{"compound": "Pb2Mn2CrO9", "space_group": "P-1, No. 2", "method": "r2SCAN+U", "remark": "without LO-TO splitting", "highest zone-center phonon frequency [cm-1]": 953}
{"compound": "Th2Ta6O19", "space_group": "P63/mcm", "method": "DFT-r2SCAN", "energy above hull [meV/atom]": 33, "cohesive energy [eV/atom]": 7.52, "density [g/cm³]": 8.71, "formation energy with spin-orbit coupling [eV/atom]": -3.313}
{"compound": "Se3S2", "space_group": "Cc, No. 9", "method": "DFT-HSE06", "calculated least direct gap [eV]": 2.57, "calculated band gap with spin-orbit coupling [eV]": 2.37}
{"compound": "BeZnS2", "space_group": "P3m1, No. 156", "system": "uniaxial [1-100] strain of -1%", "method": "MACE-MPA-0 (machine-learned potential)", "energy relative to the unstrained cell [meV/atom]": 0.555, "uniaxial stress, positive in tension [GPa]": -1.023}
{"compound": "C9H7AgN2", "space_group": "P2_1, No. 4", "system": "C vacancy, 2a site (0.43, 0.62, 0.99), in equilibrium with the host's decomposition products", "method": "r2SCAN+rVV10 with HSE06 band edges", "formation energy with Fermi level at valence band top (charge 0) [eV]": 0.71, "formation energy with Fermi level at valence band top (charge -1) [eV]": 5.38, "formation energy with Fermi level at valence band top (charge -2) [eV]": 8.56}
{"compound": "Mg2BeTe3", "space_group": "Cc, No. 9", "method": "DFT-PBEsol", "bulk modulus [GPa]": 43}
{"compound": "Pb2Mn3(HPO4)2(PO4)2", "space_group": "P2_1/c, No. 14", "method": "DFT-HSE06", "sizes of the largest moments within atomic spheres (Mn) [μB]": 4.29}
{"compound": "HfZr4TiN6", "space_group": "P4mm, No. 99", "system": "Se incorporated on the N sublattice (site 6 of 6), on 1 of 24 sublattice sites", "method": "r2SCAN+SOC", "remark": "doubtful: it includes the strain energy of another functional's geometry", "substitution energy [eV]": 4.83}
{"compound": "BeNi2Si", "space_group": "P4/mmm, No. 123", "system": "neutral antisite Ni on the Si sublattice, 32 atoms/cell", "method": "DFT-HSE06", "density of states within about 0.4 eV of the Fermi level [states/eV per atom]": 0.335}
{"compound": "Li5PtO5", "space_group": "C2/m, No. 12", "method": "DFT-r2SCAN", "states at Fermi level with spin-orbit coupling [per eV per atom]": 0.26, "cohesive energy with spin-orbit coupling [eV/atom]": 4.09}
{"compound": "Y6Mg5Sb", "space_group": "Cmmm, No. 65", "method": "DFT-r2SCAN", "interband ε2 (0.5 eV)": 35, "interband ε2 (0.75 eV)": 26, "interband ε2 (1 eV)": 26, "interband ε2 (1.25 eV)": 25, "interband ε2 (1.5 eV)": 28, "interband ε2 (2 eV)": 19}
{"compound": "Ga6AlSb3As4", "space_group": "Imm2", "method": "PET-MAD-S 1.6 (machine-learned potential)", "elastic Debye temperature [K]": 297.5}
{"compound": "MgMn2Ge4O12", "space_group": "C2, No. 5", "method": "r2SCAN+U shifted to the HSE06 gap", "onset of direct absorption at 1 per μm [eV]": 3.10, "calculated onset above band gap [eV]": 0.37, "onset of direct absorption at 10 per μm [eV]": 4.63, "direct absorption at 589 nm [per μm]": 0.00, "efficiency of an ideal solar cell 0.5 μm thick by direct absorption [%]": 4.4}
{"compound": "amorphous Zn59In23Si18 oxide", "method": "r2SCAN+rVV10", "remark": "a learned potential made the glass", "density [g/cm³]": 5.307, "Young's modulus [GPa]": 95.046, "mean coordination of the cations": 4.527, "mean bond length [Å]": 1.982, "formation energy [eV/atom]": -1.940}
{"compound": "Ba2CoBr6", "space_group": "P21/c", "method": "r2SCAN+U+rVV10", "mean spins with what they induce (Co) [μB]": 3}
{"compound": "LaMnNiGe2", "space_group": "I-4m2, No. 119", "method": "DFT-r2SCAN", "states at the Fermi level per eV per atom of its element (La 5d)": 0.34, "states at the Fermi level per eV per atom of its element (La 4f)": 0.066, "states at the Fermi level per eV per atom of its element (Mn 3d)": 0.30, "states at the Fermi level per eV per atom of its element (Ni 3d)": 0.49, "states at the Fermi level per eV per atom of its element (Ge 4s)": 0.024, "states at the Fermi level per eV per atom of its element (Ge 4p)": 0.21}